[r2SCAN+U] CrReF6 (space group P-1): conventional cell volume = 108.5 Å³, number of formula units Z = 1
[r2SCAN+rVV10] monoclinic Ba2ZnSnN (space group P21/m): unit cell volume (Z = 2) = 288.0 Å³
[PBE] cubic thallium(I) chloride (space group Fm-3m): conventional cell volume (Z = 4) = 277.9 Å³, volume per atom = 34.74 Å³
[PET-OMAD-S (machine-learned potential)] cubic Bi2Ir (space group Fm-3m): unit cell volume = 294.6 Å³, number of atoms in the cell = 12
[r²SCAN] MoRe2B6 (space group Cmcm): volume of the conventional unit cell (36 atoms) = 331.2 Å³
[r²SCAN] LiCaCeIr3 (space group R3m): volume of the unit cell (hexagonal axes) = 314.3 Å³, number of atoms in the cell = 18
[r2SCAN+rVV10] CaZrNi2Bi2 (space group I-42d): cell volume V = 505.4 Å³, number of atoms in the cell = 24, volume per atom = 21.06 Å³
[SCAN] cubic Li2PtSb (space group F-43m): cell volume = 243.0 Å³, number of formula units Z = 4
[MACE-MPA-0 (machine-learned potential)] orthorhombic AgAl7 (space group Pmmm): volume of the unit cell (8 atoms) = 132.7 Å³
[HSE06] monoclinic YScIn2N4 (space group P21/m): unit cell volume = 203.1 Å³, number of atoms in the cell = 16
[PBEsol] trigonal BaCaZn2Si2 (space group P-3m1): unit cell volume (6 atoms) = 137.4 Å³
[r²SCAN] BaAl2Te4 (space group P4/nbm): volume of the conventional unit cell (14 atoms) = 504.7 Å³
[AM05] rock-salt ZrC (space group Fm-3m): unit cell volume = 101.6 Å³, number of atoms in the cell = 8
[PET-OMat-S (machine-learned potential)] monoclinic Ta3Ge5As (space group C2): cell volume = 298.2 Å³, number of atoms in the cell = 18
[PBE] cubic Li2PdGa (space group F-43m): unit cell volume = 229.9 Å³, number of atoms in the cell = 16, volume per atom = 14.37 Å³
[vdW-DF3-opt2] monoclinic magnesium hydroxyfluoride (space group P21/m): unit cell volume (8 atoms) = 79.92 Å³